Simulation summary

r²SCAN predicts that LaS2 (2 0 1) [#62] has a surface ionisation energy of 4.54 eV.